Simulation summary

Formula; Space group; Case; Method; Remark; Result
In3B2As2Sb3; Cm, #8; -; PET-OMAD-S (machine-learned potential); -; K_0 61 GPa
LaSn2Bi2; Cmcm, #63; -; r²SCAN+rVV10; -; "absorption cross section per unit volume of a small sphere in water from 400 to 700 nm 12 μm²/μm³; absorption cross section per unit volume of a small sphere in water from 700 to 1350 nm 2.7 μm²/μm³"
LuCuO2; P63/mmc, #194; p-type conduction; r²SCAN+SOC; -; "largest ratio of power factor to scattering time at 300 K 42 ×10¹⁰ W/(m K² s); largest ratio of power factor to scattering time at 600 K 59 ×10¹⁰ W/(m K² s); largest ratio of power factor to scattering time at 900 K 66 ×10¹⁰ W/(m K² s)"
TaV5Rh2; P-4m2, #115; -; r2SCAN meta-GGA; -; "shortest V–V distance 2.39 Å; d_NN(Ta–V) 2.43 Å; d_NN(V–Rh) 2.68 Å"
SrMnP; P4/nmm, #129; at 3 GPa; DFT-LDA; -; mean atomic volume 19.5 Å^3/atom
Na3NiCo3O8; R-3m; -; HSE06 hybrid DFT; -; "theoretical minimum direct energy gap 2.64 eV; theoretical band gap with SOC 2.62 eV"
Te2As2S; P-1, #2; isolated sheet, 2 layers; r²SCAN+D3(BJ)-ATM; -; cleaving energy 0.27 J m⁻²
InSnSb(11-20) surface; P63mc, #186; 6.4 Å film; DFT (PBEsol); -; average DOS within approximately ±0.2 eV of the Fermi level 0.166 states/eV per atom
AuCuAl; Ama2, #40; -; EV93; doubtful; average DOS within approximately ±0.4 eV of the Fermi level 0.255 states/eV per atom
Ti2Ni2Sn; P4/mbm, #127; Mössbauer hyperfine parameters of 119Sn; r2SCAN meta-GGA; -; "δ_IS (Sn, rel. to CaSnO3 or SnO2) 1.46 mm/s; tin quadrupole splitting Δ -0.97 mm/s; V_zz at the Sn nucleus 11.7 ×10²¹ V/m²; η of the EFG at Sn 0.00"
amorphous Ni71P23Si6; -; -; r2SCAN meta-GGA; a learned potential made the glass; density d 7.60 g/cm^3
La4SnSe3; I4/mmm, #139; -; r²SCAN+rVV10; -; heat of formation -1.96 eV atom⁻¹